DFT results

Calculations on a (112)-oriented Sc3SbS surface (space group Pnma, orthorhombic) with r2SCAN+rVV10 yield a work function φ of 3.14 eV.

Calculations on a (10-10)-oriented D019 WIr3 surface with DFT (r2SCAN) yield a work function φ of 5.18 eV.

With DFT (r2SCAN), we obtain for a (111)-oriented CaCr2Al20 surface (space group Fd-3m, cubic) (terminated by Ca over 3 Al) a work function φ of 3.76 eV.

Calculations on the (210) surface of BaPdSi (space group P213) with DFT (r2SCAN) yield a work function φ of 3.01 eV.

Calculations on a (101)-oriented Ti6In2N surface (space group P4/mmm, tetragonal) (terminated by TiIn over Ti2N) with DFT (r2SCAN) yield a work function φ of 3.88 eV.

Calculations on a (213)-oriented TiMoAl2 surface (space group I4/mmm, tetragonal) with DFT (r2SCAN) yield a work function φ of 4.16 eV.

With DFT (r2SCAN), we obtain for a (110)-oriented Ti4N3 surface (space group Cmmm, orthorhombic) (terminated by 2 Ti over 2 N) a work function φ of 4.82 eV.

Calculations on a (100)-oriented LaHfNbN3 surface (space group P2_1/m, monoclinic) (16.7 Å thick film) with vdW-DF-C09 yield a work function φ of 2.73 eV.